First-principles data

At the r2SCAN+D3(BJ) level, Mo2ReSSe5 in Cm shows an avg. interlayer spacing of 6.430 angstrom.